Simulation summary

YTiSi2O7 (C2); r²SCAN+U (remark: without LO-TO splitting); highest zone-center phonon frequency: 1043 cm⁻¹
NiCu6Zn12 (R-3); r²SCAN; reflectance (450 nm): 66 %; reflectance (550 nm): 71 %; reflectance (633 nm): 71 %; reflectance (650 nm): 70 %
silicon diselenide (SiSe2) (Ibam), N at the Se position; the study of a defect in DD-RSH-CAM (with r²SCAN+rVV10's lattice and size correction); defect's donor level by DD-RSH-CAM, below the conduction-band bottom: 2.94 eV; defect's acceptor level by DD-RSH-CAM, above the valence-band top: 1.27 eV; defect's deepest level by DD-RSH-CAM, from the nearer band edge: 1.27 eV
Cd3ZnSeTe3 (P3m1); LDA; formation energy: -0.39 eV per atom
Cr4AlGeC2 (P-6m2); GGA-PBEsol; elastic constant C33: 380.3 GPa; elastic constant C44: 107.8 GPa; Poisson's ratio (Hill average): 0.268; longitudinal speed of sound in a polycrystal: 7.529 km/s; transverse speed of sound in a polycrystal: 4.239 km/s; elastic Debye temperature: 634.9 K
triplite (manganese(II) phosphate fluoride); HSE06; calculated least direct gap: 4.76 eV
PaGeO4F (C2/m); r²SCAN shifted to the HSE06 gap; refractive index at long wavelengths: 1.84; electronic permittivity: 3.37; refractive index at 589 nm: 1.87; birefringence at long wavelengths: 0.022; birefringence at 589 nm: 0.025; Abbe number: 33
La8P3NS3 (R-3m), +2% biaxial strain in the (10-10) plane, other dimensions held; GGA-PBEsol; density of states within about 0.4 eV of the Fermi level: 0.620 states/eV per atom; energy relative to the unstrained cell: 11.09 meV/atom; mean in-plane stress, positive in tension: 3.211 GPa
Rh2Sb (Fm-3m); RPA@r²SCAN; formation energy: -0.31 eV per atom
LaMnSi2 (Pnma); r²SCAN; field gradient Vzz (La): -4.02 ×10²¹ V/m²; field gradient's asymmetry (La): 0.55; quadrupole coupling size (La): 20.0 MHz; highest NQR line (La): 4.15 MHz; field gradient Vzz (Mn): -2.67 ×10²¹ V/m²; field gradient's asymmetry (Mn): 0.50
Sr2SnS3 (C2/c); GLLB-SC (remark: doubtful); hole mass (harmonic mean over directions): 0.578 m_e
MgCd3SeTe3 (R3m), +1.2% shear strain between [11-20] and [0001]; GGA-PBEsol; lowest optical phonon at the zone centre (negative if imaginary): 23.43 cm⁻¹